Within DFT-r2SCAN, AgGaSeS (I212121) is found to have a field gradient Vzz (Se) of -17.1 ×10²¹ V/m², a field gradient's asymmetry (Se) of 0.95, a field gradient Vzz (S) of -9.22 ×10²¹ V/m², a field gradient's asymmetry (S) of 0.68, a quadrupole coupling size (S) of 15.5 MHz and a highest NQR line (S) of 8.31 MHz.

YbRu4B4 (I41/acd) was studied in DFT-r2SCAN, where its field gradient Vzz (Ru) equals -6.39 ×10²¹ V/m², its field gradient's asymmetry (Ru) equals 0.50, its quadrupole coupling size (Ru) equals 71.1 MHz, its highest NQR line (Ru) equals 20.4 MHz, its field gradient Vzz (B) equals 0.43 ×10²¹ V/m² and its field gradient's asymmetry (B) equals 0.83.

Within DFT-r2SCAN, YSc2 (C2/m) is found to have a field gradient Vzz (Y) of 1.55 ×10²¹ V/m² and a field gradient's asymmetry (Y) of 0.70.

VZn (P4/mmm) was studied in DFT-r2SCAN, where its field gradient Vzz (V) equals -0.86 ×10²¹ V/m², its field gradient's asymmetry (V) equals 0.00, its quadrupole coupling size (V) equals 1.08 MHz, its highest NQR line (V) equals 0.231 MHz, its field gradient Vzz (Zn) equals -6.11 ×10²¹ V/m² and its field gradient's asymmetry (Zn) equals 0.00.